Li2BeGe (P63/mmc)
functional: DFT-r2SCAN
cell volume: 113.8 Å³
number of formula units Z: 2
volume per atom: 14.23 Å³

BiNiSe (P213)
functional: r²SCAN+rVV10
unit cell volume: 236.9 Å³
number of atoms in the cell: 12

alpha-PbO2 (Pbcn)
functional: DFT-PBEsol
unit cell volume (Z = 4): 164.6 Å³

Au6In5 (Cmmm)
functional: DFT-r2SCAN
volume of the conventional unit cell: 467.7 Å³
number of atoms in the cell: 22